Computed values

Task: estimate the DFT-r2SCAN result for ordered Ga0.25Al0.75N in Cm, #8.
Answer: thermal expansion at 300 K (a) 3.3 ppm/K, thermal expansion at 300 K (b) 3.3 ppm/K and thermal expansion at 300 K (c) 3.4 ppm/K

Task: estimate the DFT-r2SCAN result for chalcopyrite cadmium silicon arsenide.
Answer: thermal expansion at 300 K (a) 8.4 ppm/K, thermal expansion at 300 K (b) 8.4 ppm/K and thermal expansion at 300 K (c) 0.7 ppm/K

Task: estimate the DFT-r2SCAN result for Gd4Zr3O12 in P-1, #2.
Answer: thermal expansion at 300 K (a) 9.1 ppm/K, thermal expansion at 300 K (b) 7.2 ppm/K and thermal expansion at 300 K (c) 3.7 ppm/K